Calculated properties

r2SCAN+rVV10 run on CsBiSnS3 (P21/m) finished: avg. Bader charge (Cs) = 0.82 e, avg. Bader charge (Bi) = 1.38 e, avg. Bader charge (Sn) = 0.87 e, avg. Bader charge (S) = -1.02 e
DFT-r2SCAN run on monoclinic Sr2PdO8H8 (P21/c, No. 14) finished: avg. Bader charge (Sr) = 1.67 e, avg. Bader charge (Pd) = 1.54 e, avg. Bader charge (O) = -1.19 e, avg. Bader charge (H) = 0.58 e
r2SCAN+U run on tetragonal Cu2CeLa3O8 (P4mm, No. 99) finished: avg. Bader charge (La) = 2.11 e, avg. Bader charge (Ce) = 2.31 e, avg. Bader charge (Cu) = 0.87 e, avg. Bader charge (O) = -1.30 e
DFT-r2SCAN run on CsHSi2O5 (Pnma) finished: avg. Bader charge (Cs) = 0.91 e, avg. Bader charge (H) = 0.66 e, avg. Bader charge (Si) = 3.34 e, avg. Bader charge (O) = -1.65 e
DFT-r2SCAN run on cubic Al6WGe (Pm-3, No. 200) finished: avg. Bader charge (W) = -2.92 e, avg. Bader charge (Ge) = -1.71 e
DFT-r2SCAN run on Ni8Rh6Zn (P-1) finished: avg. Bader charge (Ni) = 0.13 e, avg. Bader charge (Rh) = -0.25 e, avg. Bader charge (Zn) = 0.41 e
r2SCAN+rVV10 run on monoclinic Be2RbCsAs2 (Cm, No. 8) finished: avg. Bader charge (Cs) = 0.72 e, avg. Bader charge (Rb) = 0.78 e, avg. Bader charge (Be) = 1.56 e, avg. Bader charge (As) = -2.31 e
r2SCAN+U run on triclinic Cu3Na5HAs4O16 (P-1, No. 2) finished: avg. Bader charge (Na) = 0.89 e, avg. Bader charge (Cu) = 1.28 e, avg. Bader charge (H) = 0.66 e, avg. Bader charge (As) = 2.80 e, avg. Bader charge (O) = -1.26 e
DFT-r2SCAN run on orthorhombic ZnNbTa (Cmme, No. 67) finished: avg. Bader charge (Ta) = -0.01 e, avg. Bader charge (Nb) = 0.26 e, avg. Bader charge (Zn) = -0.25 e
DFT-r2SCAN run on TlSe-type KInS2 (I4/mcm) finished: avg. Bader charge (K) = 0.83 e, avg. Bader charge (In) = 1.31 e, avg. Bader charge (S) = -1.07 e
DFT-r2SCAN run on orthorhombic MnLaGe2 (Cmcm, No. 63) finished: avg. Bader charge (La) = 1.48 e, avg. Bader charge (Mn) = 0.45 e, avg. Bader charge (Ge) = -0.97 e
r2SCAN+rVV10 run on monoclinic CrAgSrTe3 (P21/m, No. 11) finished: avg. Bader charge (Ag) = 0.02 e, avg. Bader charge (Sr) = 1.47 e, avg. Bader charge (Cr) = 1.04 e, avg. Bader charge (Te) = -0.84 e